formula; space group; method; result
Mg2Ir3PtSn4; P-4m2; r2SCAN; "energy above hull 258 meV/atom; cohesive energy 4.56 eV/atom; states at Fermi level 0.41 per eV per atom; unenhanced Sommerfeld coefficient 9.8 mJ/(mol K²); density 10.54 g/cm³; formation energy with spin-orbit coupling -0.184 eV/atom"
GaLaSi; P6₃/mmc, hexagonal; r2SCAN; "energy above hull 11 meV/atom; cohesive energy 4.61 eV/atom; states at Fermi level 0.26 per eV per atom; unenhanced Sommerfeld coefficient 1.86 mJ/(mol K²); density 5.83 g/cm³"
NiCuBi2; P-3m1; r2SCAN; "energy above hull 59 meV/atom; cohesive energy 3.22 eV/atom; states at Fermi level 0.39 per eV per atom; unenhanced Sommerfeld coefficient 3.64 mJ/(mol K²); density 11.05 g/cm³; formation energy with spin-orbit coupling 0.107 eV/atom"
ZnCuLa; P6̄m2, hexagonal; r2SCAN; "energy above hull 20 meV/atom; cohesive energy 3.38 eV/atom; states at Fermi level 0.78 per eV per atom; unenhanced Sommerfeld coefficient 5.49 mJ/(mol K²); density 6.86 g/cm³"
InTe2Se; P21/m; r2SCAN+rVV10; "energy above hull 85 meV/atom; cohesive energy 2.88 eV/atom; states at Fermi level 0.18 per eV per atom; unenhanced Sommerfeld coefficient 1.72 mJ/(mol K²); density 6.27 g/cm³; formation energy with spin-orbit coupling -0.285 eV/atom"
HfZr2Pd4As4; Pm; r2SCAN; "energy above hull 0.0 meV/atom; cohesive energy 5.05 eV/atom; states at Fermi level 0.10 per eV per atom; unenhanced Sommerfeld coefficient 2.6 mJ/(mol K²); density 9.04 g/cm³; formation energy with spin-orbit coupling -0.902 eV/atom"
Ga₃RuTi₂; P6₃/mmc, hexagonal; r2SCAN; "energy above hull 74 meV/atom; cohesive energy 4.53 eV/atom; states at Fermi level 0.49 per eV per atom; unenhanced Sommerfeld coefficient 6.90 mJ/(mol K²); density 7.44 g/cm³"
Al₂Ti₄ON; P3̄m1, trigonal; r2SCAN; "energy above hull 38 meV/atom; cohesive energy 5.63 eV/atom; states at Fermi level 0.61 per eV per atom; unenhanced Sommerfeld coefficient 11.52 mJ/(mol K²); density 4.41 g/cm³"
CoCr₃As₄; P2/m, monoclinic; r2SCAN; "energy above hull 37 meV/atom; cohesive energy 3.65 eV/atom; states at Fermi level 0.39 per eV per atom; unenhanced Sommerfeld coefficient 7.44 mJ/(mol K²); density 6.70 g/cm³"
AgPd₂Ca₈; Cm, monoclinic; r2SCAN; "energy above hull 71 meV/atom; cohesive energy 2.82 eV/atom; states at Fermi level 0.68 per eV per atom; unenhanced Sommerfeld coefficient 17.6 mJ/(mol K²); density 3.05 g/cm³"
Sn₄Ca; Imma, orthorhombic; r2SCAN; "energy above hull 104 meV/atom; cohesive energy 3.25 eV/atom; states at Fermi level 0.43 per eV per atom; unenhanced Sommerfeld coefficient 5.10 mJ/(mol K²); density 6.23 g/cm³; formation energy with spin-orbit coupling -0.222 eV/atom"
Pd₅CoP; P4/mmm, tetragonal; r2SCAN; "energy above hull 16 meV/atom; cohesive energy 4.39 eV/atom; states at Fermi level 0.28 per eV per atom; unenhanced Sommerfeld coefficient 4.62 mJ/(mol K²); density 10.09 g/cm³"
Cs3Ag2PdBr9; P-3m1; r2SCAN+rVV10; "energy above hull 9 meV/atom; cohesive energy 2.89 eV/atom; states at Fermi level 0.24 per eV per atom; unenhanced Sommerfeld coefficient 8.4 mJ/(mol K²); density 5.25 g/cm³"
Ga₂FeTa₃Hf₃; P6̄2m, hexagonal; r2SCAN; "energy above hull 55 meV/atom; cohesive energy 6.21 eV/atom; states at Fermi level 0.63 per eV per atom; unenhanced Sommerfeld coefficient 13.41 mJ/(mol K²); density 13.26 g/cm³; formation energy with spin-orbit coupling -0.298 eV/atom"
InRh₄TiMg₂; P4/mmm, tetragonal; r2SCAN; "energy above hull 0.0 meV/atom; cohesive energy 4.76 eV/atom; states at Fermi level 0.24 per eV per atom; unenhanced Sommerfeld coefficient 4.48 mJ/(mol K²); density 8.61 g/cm³"
SnRhY; Pnma, orthorhombic; r2SCAN; "energy above hull 0.0 meV/atom; cohesive energy 5.22 eV/atom; states at Fermi level 0.52 per eV per atom; unenhanced Sommerfeld coefficient 3.63 mJ/(mol K²); density 8.12 g/cm³; formation energy with spin-orbit coupling -0.946 eV/atom"
IrTaLa; P4/nmm, tetragonal; r2SCAN; "energy above hull 67 meV/atom; cohesive energy 6.92 eV/atom; states at Fermi level 0.71 per eV per atom; unenhanced Sommerfeld coefficient 5.01 mJ/(mol K²); density 11.93 g/cm³; formation energy with spin-orbit coupling -0.598 eV/atom"
Sr6IrPd; C2/m; r2SCAN+rVV10; "energy above hull 36 meV/atom; cohesive energy 3.19 eV/atom; states at Fermi level 0.54 per eV per atom; unenhanced Sommerfeld coefficient 10.24 mJ/(mol K²); density 4.11 g/cm³; formation energy with spin-orbit coupling -0.207 eV/atom"
CuNiSr₂Ge₄; Amm2, orthorhombic; r2SCAN; "energy above hull 27 meV/atom; cohesive energy 3.96 eV/atom; states at Fermi level 0.39 per eV per atom; unenhanced Sommerfeld coefficient 7.36 mJ/(mol K²); density 6.04 g/cm³"
FeRu3; Pmm2; r2SCAN; "energy above hull 78 meV/atom; cohesive energy 5.81 eV/atom; states at Fermi level 0.77 per eV per atom; unenhanced Sommerfeld coefficient 7.28 mJ/(mol K²); density 11.35 g/cm³"
AlAg₆Sr₁₂; Im3̄, cubic; r2SCAN; "energy above hull 45 meV/atom; cohesive energy 2.40 eV/atom; states at Fermi level 0.76 per eV per atom; unenhanced Sommerfeld coefficient 34.0 mJ/(mol K²); density 4.06 g/cm³"
PtNb₂Se₂S₄; C2/m, monoclinic; r2SCAN+rVV10; "energy above hull 30 meV/atom; cohesive energy 5.09 eV/atom; states at Fermi level 0.14 per eV per atom; unenhanced Sommerfeld coefficient 3.06 mJ/(mol K²); density 6.06 g/cm³; formation energy with spin-orbit coupling -0.929 eV/atom"
Au₂NiMg; I4̄m2, tetragonal; r2SCAN; "energy above hull 88 meV/atom; cohesive energy 3.57 eV/atom; states at Fermi level 0.34 per eV per atom; unenhanced Sommerfeld coefficient 3.24 mJ/(mol K²); density 12.87 g/cm³; formation energy with spin-orbit coupling -0.287 eV/atom"
Zn₆Ti₅Hf; Immm, orthorhombic; r2SCAN; "energy above hull 35 meV/atom; cohesive energy 3.44 eV/atom; states at Fermi level 0.27 per eV per atom; unenhanced Sommerfeld coefficient 7.7 mJ/(mol K²); density 7.15 g/cm³; formation energy with spin-orbit coupling -0.225 eV/atom"
MnZr2S4; Cm; r2SCAN; "energy above hull 71 meV/atom; cohesive energy 5.36 eV/atom; states at Fermi level 0.24 per eV per atom; unenhanced Sommerfeld coefficient 3.99 mJ/(mol K²); density 4.16 g/cm³"
Zn₄MnHf; F4̄3m, cubic; r2SCAN; "energy above hull 53 meV/atom; cohesive energy 2.73 eV/atom; states at Fermi level 0.41 per eV per atom; unenhanced Sommerfeld coefficient 5.82 mJ/(mol K²); density 9.18 g/cm³; formation energy with spin-orbit coupling -0.146 eV/atom"
MoTa₂Ti₂; C2/m, monoclinic; r2SCAN; "energy above hull 47 meV/atom; cohesive energy 6.23 eV/atom; states at Fermi level 1.12 per eV per atom; unenhanced Sommerfeld coefficient 13.15 mJ/(mol K²); density 10.78 g/cm³; formation energy with spin-orbit coupling -0.054 eV/atom"
In₂FeLa₆; I4/mmm, tetragonal; r2SCAN; "energy above hull 54 meV/atom; cohesive energy 3.97 eV/atom; states at Fermi level 0.74 per eV per atom; unenhanced Sommerfeld coefficient 15.66 mJ/(mol K²); density 6.53 g/cm³"
In₅Sc₂La₂Ca; P4/mbm, tetragonal; r2SCAN; "energy above hull 102 meV/atom; cohesive energy 3.50 eV/atom; states at Fermi level 0.68 per eV per atom; unenhanced Sommerfeld coefficient 16.1 mJ/(mol K²); density 6.02 g/cm³"
Nb2Mn3Pt4; C2/m; r2SCAN; "energy above hull 94 meV/atom; cohesive energy 5.62 eV/atom; states at Fermi level 0.55 per eV per atom; unenhanced Sommerfeld coefficient 11.70 mJ/(mol K²); density 13.59 g/cm³; formation energy with spin-orbit coupling -0.582 eV/atom"
Pt3AuZn2; P4/mmm; r2SCAN; "energy above hull 21 meV/atom; cohesive energy 4.32 eV/atom; states at Fermi level 0.30 per eV per atom; unenhanced Sommerfeld coefficient 4.26 mJ/(mol K²); density 16.97 g/cm³; formation energy with spin-orbit coupling -0.390 eV/atom"
AuPtY; I4mm, tetragonal; r2SCAN; "energy above hull 76 meV/atom; cohesive energy 5.40 eV/atom; states at Fermi level 0.40 per eV per atom; unenhanced Sommerfeld coefficient 2.85 mJ/(mol K²); density 13.25 g/cm³; formation energy with spin-orbit coupling -0.958 eV/atom"